Computed values

According to r²SCAN, Li2SrRh (Pmmn) has a net moment per formula unit of 0.00 μB.
According to r2SCAN0, Sr3Y8CuF32 (Cm) (remark: the magnetic order is undecided) has a net moment per formula unit of 1.00 μB.
At the PBE level, Li4OI2 (P4/mmm) shows a net moment per formula unit of 0.00 μB.
At the r²SCAN level, YMnNbO6 (P312) (remark: another spin order may be lower) shows a net moment per formula unit of 3.00 μB.
At the WC level, Mn2Pd3AgAu5 (Cm) (remark: another spin order may be lower) shows a net moment per formula unit of 8.59 μB.
According to r²SCAN, Ba4SrO5 (I4/m) has a net moment per formula unit of 0.00 μB.
At the WC level, MnPtNi2 (P4/mmm) shows a net moment per formula unit of 4.41 μB.
According to r2SCAN+rVV10, alpha-cesium tetraiodocadmate (P21/m) has a net moment per formula unit of 0.00 μB.